First-principles data

Q: What does r2SCAN give for BaPt₂Ge (barium platinum germanide) (Pnma)?
A: The Ge NQCC (absolute value) is 29.1 MHz and the highest zero-field quadrupole resonance frequency of the Ge nuclei is 4.83 MHz.